Computed values

- Ga5IrLa (P4/mmm, tetragonal): r2SCAN meta-GGA G-modulus 55.6 GPa, elastic modulus (E) 139 GPa, Poisson's ratio σ 0.25, D_calc 8.27 g/cc, bulk modulus −V(∂P/∂V) 91.9 GPa, universal anisotropy index (5G_V/GR + KV/KR − 6) 0.13
- InBi4S7 (Cm, monoclinic): r²SCAN+rVV10 G-modulus 12.7 GPa, elastic modulus (E) 34.7 GPa, Poisson's ratio σ 0.36, D_calc 6.58 g/cc, bulk modulus −V(∂P/∂V) 40.1 GPa, universal anisotropy index (5G_V/GR + KV/KR − 6) 1.4
- La3AgGeTe7 (P63): r²SCAN+rVV10 G-modulus 24.0 GPa, elastic modulus (E) 61.3 GPa, Poisson's ratio σ 0.28, D_calc 6.50 g/cc, bulk modulus −V(∂P/∂V) 46.1 GPa, universal anisotropy index (5G_V/GR + KV/KR − 6) 0.02
- Ga2MgSc2 (P4/mbm, tetragonal): r2SCAN meta-GGA G-modulus 46.3 GPa, elastic modulus (E) 115 GPa, Poisson's ratio σ 0.25, D_calc 4.24 g/cc, bulk modulus −V(∂P/∂V) 75.3 GPa, universal anisotropy index (5G_V/GR + KV/KR − 6) 2.9